First-principles data

| compound | space group | functional | calculated energy band gap [eV] |
|---|---|---|---|
| Cu3PS4 | Pmn2_1, orthorhombic | r2SCAN | 1.35 |